DFT results

Crystal & Symmetry & Functional & Result \\
\hline
rock-salt CNb & - & r2SCAN & cell volume V (Z = 4) 90.08 Å³ \\
triclinic C₁₁H₁₁NO₆ & P-1 & r2SCAN+rVV10 & cell volume V 520.3 Å³; number of formula units Z 2; volume per atom 8.970 Å³ \\
tetragonal AlCuMg₂Se₄ & I-42m & PET-OMAD-S (machine-learned potential) & unit cell volume 377.9 Å³; number of atoms in the cell 16; volume per atom 23.62 Å³ \\
HfSiO4 & I41/amd & PBE0 & cell volume 259.0 Å³; number of atoms in the cell 24 \\
monoclinic BrClFr₅I₃ & Cm & PBEsol & unit cell volume 1069 Å³; number of atoms in the cell 20 \\
orthorhombic H₂Na₇O₁₂P₃ & Pmn2₁ & r2SCAN & unit cell volume 626.9 Å³; number of atoms in the cell 48 \\
cubic perovskite BRh₃Sc & - & r2SCAN & unit-cell volume 68.49 Å³; number of formula units Z 1 \\
hexagonal AlSb₂Sc & P6₃mc & r2SCAN+D3(BJ) & unit cell volume 221.9 Å³; number of formula units Z 2; volume per atom 27.74 Å³ \\
orthorhombic Mo₂NbReS₈ & Pmm2 & r2SCAN+D3(BJ) & cell volume V (12 atoms) 214.8 Å³ \\
monoclinic Cu₂Ga₂STe₃ & C2 & r2SCAN+rVV10 & unit cell volume (16 atoms) 392.5 Å³ \\
monoclinic MgO₂Zn & Cm & r2SCAN & cell volume 283.8 Å³; number of formula units Z 6; volume per atom 11.83 Å³ \\
orthorhombic ordered GaTe₀.₅S₀.₅ & Fmmm & r2SCAN & unit-cell volume (32 atoms) 817.2 Å³; volume per atom 25.54 Å³ \\
rhombohedral Al₄Cu & R-3m & r2SCAN & cell volume V (hexagonal axes, Z = 3) 223.7 Å³ \\
orthorhombic IrPd₄RuSi₃ & Amm2 & PBEsol & unit cell volume 250.1 Å³; number of formula units Z 2 \\
rhombohedral Cl₃Cs₂GeI₃ & R3m & PBE & unit cell volume (hexagonal axes) 1112 Å³; number of atoms in the cell 27 \\
Li2MgSiO4 & I-4 & r2SCAN & cell volume V 164.0 Å³; number of atoms in the cell 16 \\
trigonal As₃Ga₆N₂Sb & P3m1 & LDA & unit-cell volume 227.8 Å³; number of formula units Z 1 \\
monoclinic K₃NaNp₂O₆ & C2/c & r2SCAN+U & conventional cell volume (48 atoms) 799.2 Å³ \\
rhombohedral Cd₄S₅Zn & R3m & r2SCAN & conventional cell volume (hexagonal axes) 724.5 Å³; number of formula units Z 3 \\
cubic GaOs & Pm-3m & PBE & conventional cell volume (2 atoms) 28.28 Å³ \\
cubic F₆K₃Sc & Ia-3 & r2SCAN & cell volume V 1482 Å³; number of formula units Z 8 \\
hexagonal As₂AuTi₆ & P-62m & PBEsol & cell volume (Z = 1) 145.2 Å³ \\
roquesite (CuInS₂) & - & PBEsol & cell volume (16 atoms) 332.4 Å³; volume per atom 20.78 Å³ \\
orthorhombic RhTi & Cmcm & r2SCAN+SOC & cell volume (16 atoms) 235.5 Å³; volume per atom 14.72 Å³ \\